Calculated properties

Formula	Space group	Case	Functional	Four-phonon scattering rate normalized to the total rate for heat-carrying phonons at 300 K (BTE with MLP force constants) [%]	Mean free path above which phonons carry half of the heat at 300 K (Boltzmann transport, machine-learned potential) [nm]	a-axis lattice thermal conductivity at 300 K (BTE, machine-learned potential) [W m⁻¹ K⁻¹]	κ$_{ph}$,b (300 K, MLIP + BTE) [W m⁻¹ K⁻¹]	c-axis lattice thermal conductivity at 300 K from the Boltzmann transport equation with a machine-learned potential [W m⁻¹ K⁻¹]
KTl$_6$In$_7$S$_{14}$	R$\bar{3}$, no. 148	temperature: 300	Boltzmann equation in PET-MAD, on a structure that the potential relaxed and DFT didn't	13.7	2.4	0.98	0.98	0.72